DFT results

orthorhombic CdHgZnSe3 (Imm2, #44) by DFT-r2SCAN (remark: doubtful: two programs disagree under PBEsol) -> average lattice thermal conductivity at room temperature 1.250 W/(m·K), average κL at room temperature (isotopically pure) 1.261 W/(m·K)